First-principles data

Cr2 Se4 Ti1 [Cm] by r2SCAN => electric field gradient V_zz at Ti -2.78 ×10²¹ V/m², Ti-site field-gradient asymmetry parameter 0.25, absolute value of the nuclear quadrupole coupling constant of titanium 16.6 MHz, max. NQR freq. (Ti) 3.53 MHz
BaZrO3/SrZrO3, pseudomorphic on SrZrO3(001) by a dielectric-dependent hybrid+SOC => valence-band offset (first layer minus the second layer) 0.119 eV, calculated bandgap of the first layer 5.283 eV, calculated bandgap of the second layer 5.925 eV
La3 Li2 Sn2 [Immm], ε_biax = -2.4% in the (001) plane by PBEsol => density of states N(E) averaged over approximately E_F ± 0.2 eV 1.023 states/eV per atom, E_strain 5.909 meV per atom, average in-plane normal stress (+ tensile, − compressive) -1.401 GPa
Ga4 Rh4 Sr3 [I-43m] by r2SCAN => closest Rh–Ga contact distance 2.44 Å, closest Sr–Ga contact distance 3.17 Å